Q: What does r²SCAN+rVV10 give for K2BiAlTe4 in I-42m?
A: The m*_DOS (electrons) is 1.8 mₑ, the NC (300 K) is 6e+19 cm⁻³, the gap to the next-higher conduction band is 0.31 eV, the mh* is 0.48 mₑ, the density of states effective mass of holes is 0.94 mₑ and the Nv at 300 K is 2.3e+19 cm⁻³.

Task: estimate the r2SCAN meta-GGA result for Sr3Ag2Sc2O5S2 in No. 139.
Answer: m*_DOS (electrons) 0.55 mₑ, NC (300 K) 1e+19 cm⁻³, gap to the next-higher conduction band 1.98 eV, mh* 1.3 mₑ, density of states effective mass of holes 3.8 mₑ and Nv at 300 K 1.8e+20 cm⁻³

Task: estimate the r2SCAN meta-GGA result for Ag3TiF9 in Cc.
Answer: m*_DOS (electrons) 6.2 mₑ, NC (300 K) 3.9e+20 cm⁻³, energy offset of the next same-spin conduction band 0.04 eV, mh* 21 mₑ, density of states effective mass of holes 13 mₑ and Nv at 300 K 1.1e+21 cm⁻³

Q: What does r²SCAN+rVV10 give for C12H11N3O5 in No. 4?
A: The m*_DOS (electrons) is 7.5 mₑ, the NC (300 K) is 5.1e+20 cm⁻³, the gap to the next-higher conduction band is 0.04 eV, the mh* is 4.6 mₑ, the density of states effective mass of holes is 9.0 mₑ and the Nv at 300 K is 6.8e+20 cm⁻³.

Q: What does r²SCAN+U give for NaCaCeCl6 in P-31c?
A: The m*_DOS (electrons) is 37 mₑ, the NC (300 K) is 5.7e+21 cm⁻³, the energy offset of the next same-spin conduction band is 0.00 eV, the energy separation to the opposite-spin conduction band minimum is 0.81 eV, the density of states effective mass of holes is 28 mₑ and the Nv at 300 K is 3.6e+21 cm⁻³.

Q: What does r²SCAN+rVV10 give for KBi intermetallic in No. 14?
A: The m*_DOS (electrons) is 0.93 mₑ, the NC (300 K) is 2.3e+19 cm⁻³, the gap to the next-higher conduction band is 0.01 eV, the mh* is 2.3 mₑ, the density of states effective mass of holes is 3.8 mₑ and the Nv at 300 K is 1.8e+20 cm⁻³.

Task: estimate the r²SCAN+rVV10 result for Ba8As5H in No. 82.
Answer: m*_DOS (electrons) 2.2 mₑ, NC (300 K) 8.4e+19 cm⁻³, gap to the next-higher conduction band 0.02 eV, mh* 1.4 mₑ, density of states effective mass of holes 3.2 mₑ and Nv at 300 K 1.5e+20 cm⁻³

Q: What does r2SCAN meta-GGA give for Na3LiZr2S6 in C2/m?
A: The m*_DOS (electrons) is 0.89 mₑ, the NC (300 K) is 2.1e+19 cm⁻³, the gap to the next-higher conduction band is 0.28 eV, the mh* is 0.91 mₑ, the density of states effective mass of holes is 1.8 mₑ and the Nv at 300 K is 5.9e+19 cm⁻³.

Task: estimate the r2SCAN meta-GGA result for Na3Sc3PuS8 in R-3m.
Answer: m*_DOS (electrons) 8.6 mₑ, NC (300 K) 6.3e+20 cm⁻³, energy offset of the next same-spin conduction band 0.07 eV, energy separation to the opposite-spin conduction band minimum 1.06 eV, mh* 1.8 mₑ and density of states effective mass of holes 1.4 mₑ

Task: estimate the r²SCAN+U result for calcium actinium chromium oxide (CaAcCr2O8) in No. 119.
Answer: m*_DOS (electrons) 16 mₑ, NC (300 K) 1.7e+21 cm⁻³, energy offset of the next same-spin conduction band 0.00 eV, mh* 6.6 mₑ, density of states effective mass of holes 5.9 mₑ and Nv at 300 K 3.6e+20 cm⁻³

Q: What does r²SCAN+rVV10 give for Tl5PS4Br2 in No. 38?
A: The m*_DOS (electrons) is 0.47 mₑ, the NC (300 K) is 8.1e+18 cm⁻³, the gap to the next-higher conduction band is 0.81 eV, the mh* is 0.63 mₑ, the density of states effective mass of holes is 0.67 mₑ and the Nv at 300 K is 1.4e+19 cm⁻³.

Task: estimate the r²SCAN+U+rVV10 result for iron niobium bromide (Fe2NbBr8) in No. 12.
Answer: m*_DOS (electrons) 3.8 mₑ, NC (300 K) 1.9e+20 cm⁻³, energy offset of the next same-spin conduction band 0.00 eV, mh* 12 mₑ, density of states effective mass of holes 11 mₑ and Nv at 300 K 9.8e+20 cm⁻³

Q: What does r2SCAN meta-GGA give for barium palladium oxide (BaPdO3) in No. 12?
A: The m*_DOS (electrons) is 4.9 mₑ, the NC (300 K) is 2.8e+20 cm⁻³, the gap to the next-higher conduction band is 0.09 eV, the mh* is 3.3 mₑ, the density of states effective mass of holes is 7.9 mₑ and the Nv at 300 K is 5.6e+20 cm⁻³.

Task: estimate the r2SCAN meta-GGA result for NaSrVS4 in P21/m.
Answer: m*_DOS (electrons) 1.6 mₑ, NC (300 K) 5e+19 cm⁻³, gap to the next-higher conduction band 0.27 eV, mh* 1.3 mₑ, density of states effective mass of holes 2.1 mₑ and Nv at 300 K 7.4e+19 cm⁻³

Task: estimate the r²SCAN+rVV10 result for thallium silver plutonium chloride (TlAgPu2Cl8) in No. 10.
Answer: m*_DOS (electrons) 19 mₑ, NC (300 K) 2.1e+21 cm⁻³, energy offset of the next same-spin conduction band 0.16 eV, density of states effective mass of holes 33 mₑ, Nv at 300 K 4.7e+21 cm⁻³ and splitting between the top valence band and the next same-spin band 0.09 eV

Q: What does r2SCAN meta-GGA give for half-Heusler YNiSb?
A: The m*_DOS (electrons) is 2.8 mₑ, the NC (300 K) is 1.2e+20 cm⁻³, the gap to the next-higher conduction band is 2.25 eV, the mh* is 0.32 mₑ, the density of states effective mass of holes is 0.98 mₑ and the Nv at 300 K is 2.4e+19 cm⁻³.

Task: estimate the r2SCAN meta-GGA result for KZn(BH4)3 in No. 146.
Answer: m*_DOS (electrons) 1.7 mₑ, NC (300 K) 5.8e+19 cm⁻³, gap to the next-higher conduction band 0.18 eV, mh* 2.6 mₑ, density of states effective mass of holes 5.2 mₑ and Nv at 300 K 3e+20 cm⁻³

Q: What does r²SCAN+rVV10 give for RbAuH2F8 in No. 12?
A: The m*_DOS (electrons) is 8.0 mₑ, the NC (300 K) is 5.7e+20 cm⁻³, the gap to the next-higher conduction band is 0.08 eV, the mh* is 4.0 mₑ, the density of states effective mass of holes is 6.2 mₑ and the Nv at 300 K is 3.8e+20 cm⁻³.

Q: What does r2SCAN meta-GGA give for rhodium vanadate (RhVO4) in No. 30?
A: The m*_DOS (electrons) is 2.8 mₑ, the NC (300 K) is 1.2e+20 cm⁻³, the gap to the next-higher conduction band is 0.00 eV, the mh* is 1.2 mₑ, the density of states effective mass of holes is 1.3 mₑ and the Nv at 300 K is 3.6e+19 cm⁻³.

Task: estimate the r2SCAN meta-GGA result for Mg3PoO6 in No. 148.
Answer: m*_DOS (electrons) 0.49 mₑ, NC (300 K) 8.5e+18 cm⁻³, gap to the next-higher conduction band 1.03 eV, mh* 4.8 mₑ, density of states effective mass of holes 11 mₑ and Nv at 300 K 9.5e+20 cm⁻³

Q: What does r2SCAN meta-GGA give for potassium zirconium fluoride (K5Zr2F13) in No. 12?
A: The m*_DOS (electrons) is 7.4 mₑ, the NC (300 K) is 5e+20 cm⁻³, the gap to the next-higher conduction band is 0.06 eV, the mh* is 26 mₑ, the density of states effective mass of holes is 22 mₑ and the Nv at 300 K is 2.6e+21 cm⁻³.

Q: What does r2SCAN meta-GGA give for thulium ruthenium oxide (Tm2Ru2O7) in No. 227?
A: The m*_DOS (electrons) is 1.2 mₑ, the NC (300 K) is 3.2e+19 cm⁻³, the energy offset of the next same-spin conduction band is 0.28 eV, the mh* is 2.0 mₑ, the density of states effective mass of holes is 1.9 mₑ and the Nv at 300 K is 6.4e+19 cm⁻³.

Task: estimate the r²SCAN+rVV10 result for Mg2AuAlSe4 in I-42m.
Answer: m*_DOS (electrons) 0.18 mₑ, NC (300 K) 1.9e+18 cm⁻³, gap to the next-higher conduction band 1.17 eV, mh* 2.5 mₑ, density of states effective mass of holes 6.1 mₑ and Nv at 300 K 3.8e+20 cm⁻³

Task: estimate the r²SCAN+rVV10 result for potassium copper chloride (K3CuCl5) in No. 72.
Answer: m*_DOS (electrons) 13 mₑ, NC (300 K) 1.1e+21 cm⁻³, energy offset of the next same-spin conduction band 0.00 eV, energy separation to the opposite-spin conduction band minimum 4.35 eV, mh* 3.9 mₑ and density of states effective mass of holes 4.2 mₑ